Calculations on a-Mg₆₁Ta₃₂Ni₇ (at.%) with r2SCAN meta-GGA (remark: a learned potential made the glass; the alloy has partly unmixed; some cells are partly ordered; this method failed its lab check) yield a κ_tot at 600 K of 11.2 W/(m·K).